crystal; space group; system; theory; lowest optical phonon at the zone centre (negative if imaginary) [cm⁻¹]; mean electronic relative permittivity; long-wavelength refractive index (mean over directions)
ScSnIO6; P312; -1.2% biaxial strain in the (0001) plane; r²SCAN; 47.33; 4.941; 2.223